Simulation summary

We ran r2SCAN+rVV10 with HSE06 band edges on Sn on As's site in SbAsSe3 (space group Pnma) (remark: further charges may be stable) and found that its zero phonon line (hole capture at charge -1) is 0.69 eV, its relaxation energy (hole capture at charge -1) is 0.19 eV, its mean phonon energy (hole capture at charge -1) is 17 meV, its lower bound on the Huang Rhys factor (hole capture at charge -1) is 11.1, its classical barrier to nonradiative capture (hole capture at charge -1) is 0.34 eV and its emission peak if radiative (hole capture at charge -1) is 0.50 eV.
We ran r2SCAN+rVV10 on a neutral Hg vacancy (V_Hg) in ordered Hg0.5Cd0.5Te (space group P-4m2) (Hg-rich) and found that its unrelaxed formation energy is 2.09 eV and its change of net moment is 0.0 μB.
When NaAmW2O8 (space group I-4) is calculated with DFT (r2SCAN), the effective density of valence states at 300 K is 2.9e+21 per cm³, the distance to the next valence band of its spin is 0.00 eV and the distance to the valence top of the other spin is 1.84 eV.
We ran DFT (r2SCAN) on TlSnF3 (space group Cc) and found that its magnetic moment is 0.00 μB/atom.
We ran DFT (r2SCAN) on Na3PuS4 (space group P2/c) and found that its electron mass (at 19° from the normal to the ab plane) is 1.8 m_e, its electron mass (along b) is 7.1 m_e and its electron mass (at 19° from a) is 8.9 m_e.
We ran DFT-PBEsol on ErTlS2 (space group R-3m) and found that its magnetic moment is 0.72 μB/atom.
When YScCTe (space group P-6m2) is calculated with hybrid DFT (HSE06), the calculated band gap is 0.00 eV.
When AuSi (space group Cmcm) is calculated with DFT (r2SCAN), the states at the Fermi level per eV per atom of its element (Au 5d) is 0.012 and the states at the Fermi level per eV per atom of its element (Si 3p) is 0.045.
We ran r2SCAN+U on Na4Co7(PO4)6 (space group Cm) and found that its distance to the next valence band of its spin is 0.32 eV.
We ran r2SCAN+rVV10 on TlCaZnBr5 (space group C2/c) and found that its formation energy is -1.46 eV/atom.
We ran DFT (r2SCAN) on ScCo4Cu (space group F-43m) and found that its field gradient Vzz (Sc) is 0.00 ×10²¹ V/m², its field gradient Vzz (Co) is -3.87 ×10²¹ V/m², its field gradient's asymmetry (Co) is 0.00, its quadrupole coupling size (Co) is 39.3 MHz, its highest NQR line (Co) is 8.43 MHz and its field gradient Vzz (Cu) is 0.00 ×10²¹ V/m².
When lanthanum lutetium oxide (space group R-3) is calculated with DFT-PBEsol, the lowest optical phonon at the zone centre (negative if imaginary) is 110.4 cm⁻¹, the mean electronic relative permittivity is 4.539, the long-wavelength refractive index (mean over directions) is 2.130 and the birefringence (extraordinary less ordinary index) is -0.043.
We ran DFT (r2SCAN) on La2Pd2Cu3 (space group C2/m) and found that its nearest neighbours (Cu–Cu) is 2.36 Å, its nearest neighbours (Pd–Cu) is 2.59 Å and its nearest neighbours (La–Cu) is 3.02 Å.
We ran r2SCAN+rVV10 on Pn-3m SiC2N4(111) on P63/mmc WS2(0001) and found that its shortest distance across is 2.36 Å.
When Fd-3m Ge(110) on P-4m2 InGaP2(100) [zincblende (110)], fit 3 is calculated with r2SCAN+rVV10, the work of separation is 1.55 J/m², the shortest distance across is 2.36 Å and the interface dipole is -0.08 eV.
When Sr2AuO2Cl (space group R-3m) is calculated with r2SCAN+D3(BJ) (remark: doubtful), the hole mass (harmonic mean over directions) is 6.102 m_e.
When chalcopyrite BeSnP2 is calculated with DFT (r2SCAN), the thermal pressure at 300 K (a) is 1.2 MPa/K, the thermal pressure at 300 K (b) is 1.2 MPa/K and the thermal pressure at 300 K (c) is 1.3 MPa/K.
When a neutral N vacancy (V_N) in chromium heminitride (space group P-31m) (site 2d at 1/3 2/3 0.5, N-rich) is calculated with DFT (r2SCAN), the formation energy is 1.71 eV.
When Fr2KAuF6 (space group Fm-3m) is calculated with DFT (r2SCAN), the volume is 20.5 Å³/atom.
When Mg2Ni2PtZn5 (space group P4/mbm) is calculated with DFT (r2SCAN), the reflectance (450 nm) is 55 %, the reflectance (550 nm) is 57 %, the reflectance (633 nm) is 60 % and the reflectance (650 nm) is 60 %.
We ran hybrid DFT (HSE06) on Mg2SnSiAs4(001) surface (space group I-4) (a half layer of As termination above MgSn, from the bulk band edges) and found that its surface electron affinity is 3.73 eV.
We ran DFT (r2SCAN) on BaIn2O4 (space group Pnma) (at 600 K) and found that its cubic forces at classical thermal displacements percent of harmonic is 24, its four phonon percent of heat carrying phonons scattering is 7 and its tunnelling percent of conductivity is 18.
When CsPt2Si2(001) surface (space group I4/mmm) (another cut) is calculated with DFT (r2SCAN), the surface energy is 0.56 J/m2.
When NbMnP (space group P21/m) is calculated with DFT (r2SCAN), the nearest neighbours (Mn–P) is 2.32 Å and the nearest neighbours (Nb–P) is 2.57 Å.
When Ba2PrRuO6 (space group Fm-3m) is calculated with DFT (r2SCAN), the volume is 15.7 Å³/atom.
We ran r2SCAN with HSE06 band edges on a H interstitial (H_i) in PtSnSe (space group Pca21) (in the growth that favours it most) and found that its formation energy with Fermi level at valence band top (charge +1) is 1.04 eV and its formation energy with Fermi level at valence band top (charge 0) is 1.68 eV.
We ran DFT-PBEsol on NdSiO (space group C2/m) (remark: not the ground state) and found that its largest spin moment on one atom is 2.901 μB.
We ran DFT (r2SCAN) on NiRh14Ir (space group Amm2) and found that its states at the Fermi level per eV per atom of its element (Ni 3d) is 0.98, its states at the Fermi level per eV per atom of its element (Rh 4d) is 1.21 and its states at the Fermi level per eV per atom of its element (Ir 5d) is 1.02.
We ran r2SCAN+rVV10 on C22H34MnN6O12 (space group P-1) and found that its energy above hull is 138 meV/atom, its cohesive energy is 4.69 eV/atom and its density is 1.62 g/cm³.
When Rb3AgTe2 (space group R-3c) is calculated with r2SCAN+rVV10, the field gradient Vzz (Rb) is 3.18 ×10²¹ V/m², the field gradient's asymmetry (Rb) is 0.33, the quadrupole coupling size (Rb) is 10.3 MHz, the highest NQR line (Rb) is 5.23 MHz, the field gradient Vzz (Ag) is -21.2 ×10²¹ V/m² and the field gradient's asymmetry (Ag) is 0.00.
We ran DFT (r2SCAN) on Hf4AlC2O (space group P-6m2) and found that its field gradient Vzz (Al) is -4.79 ×10²¹ V/m², its field gradient's asymmetry (Al) is 0.00, its quadrupole coupling size (Al) is 17.0 MHz, its highest NQR line (Al) is 5.09 MHz, its field gradient Vzz (C) is 0.45 ×10²¹ V/m² and its field gradient's asymmetry (C) is 0.00.
When Cm2Sb (space group I4/mmm) is calculated with r2SCAN+rVV10, the absorption of a small sphere in water (400 to 700 nm) is 14 μm²/μm³ and the absorption of a small sphere in water (700 to 1350 nm) is 7.3 μm²/μm³.